tetragonal SnPt<sub>2</sub>LaSb (#129); r²SCAN; absorption of a small sphere in water (400 to 700 nm) 18 μm²/μm³; absorption of a small sphere in water (700 to 1350 nm) 8.2 μm²/μm³
cubic AlPu<sub>3</sub> (#221); r²SCAN; absorption of a small sphere in water (400 to 700 nm) 13 μm²/μm³; absorption of a small sphere in water (700 to 1350 nm) 3.6 μm²/μm³